Computed values

Ti2PdGe2 (No. 12); r2SCAN meta-GGA; plasma frequency: 2.04 eV; rms Fermi velocity: 2.20 ×10⁵ m/s; resistivity times mean free path: 28.9 ×10⁻¹⁶ Ω m²; lowest plasma frequency: 1.83 eV; highest plasma frequency: 2.18 eV; resistivity times mean free path along best axis: 26.8 ×10⁻¹⁶ Ω m²
C14H20N2O (P-1); HSE06 hybrid DFT; theoretical band gap: 5.23 eV
Na8Si7O18 (No. 166); r2SCAN meta-GGA; r2SCAN gap without the coupling: 5.40 eV
monoclinic ZrTe3(10-1)/hexagonal WC(10-11) interface, lattice match 4; r2SCAN+rVV10; work of separation: 2.21 J/m²; shortest distance across: 2.33 Å; contact potential: 0.441 eV
YHfNi2As2 (No. 194); r2SCAN meta-GGA; absorption of a small sphere in water (400 to 700 nm): 12 μm²/μm³; absorption of a small sphere in water (700 to 1350 nm): 5.9 μm²/μm³
SrMn2(P2O7)2 (P-1), at 600 K; r2SCAN+U; lattice thermal conductivity (a): 2.0 W/(m K); lattice thermal conductivity (b): 1.8 W/(m K); lattice thermal conductivity (c): 1.4 W/(m K)
CaYAsS (No. 160); r2SCAN meta-GGA; bulk modulus: 66 GPa
yttrium pyrogermanate (Y2Ge2O7) (No. 12), valence-band holes; HSE06+SOC; highest power factor over relaxation time (300 K): 12 ×10¹⁰ W/(m K² s); highest power factor over relaxation time (600 K): 20 ×10¹⁰ W/(m K² s); highest power factor over relaxation time (900 K): 22 ×10¹⁰ W/(m K² s)
P-1 HfZrO4(001) [baddeleyite (001)] on Pnma LaBO3(101); r2SCAN+rVV10 with HSE06 band edges; valence offset (film less substrate): 0.38 eV; conduction offset (film less substrate): -0.99 eV
Pd2Au3In (No. 70); r2SCAN meta-GGA; states at Fermi level with spin-orbit coupling: 0.31 per eV per atom
Rb2KReO4 (I-4); r2SCAN shifted to the HSE06 gap; onset of direct absorption at 1 per μm: 3.36 eV; theoretical onset above band gap: 0.12 eV; onset of direct absorption at 10 per μm: 3.61 eV; direct absorption at 589 nm: 0.00 per μm; efficiency of an ideal solar cell 0.5 μm thick by direct absorption: 1.7 %
BaAgAu2Zn2 (No. 164); r2SCAN meta-GGA; field gradient Vzz (Zn): 5.84 ×10²¹ V/m²; field gradient's asymmetry (Zn): 0.00; quadrupole coupling size (Zn): 17.2 MHz; highest NQR line (Zn): 5.17 MHz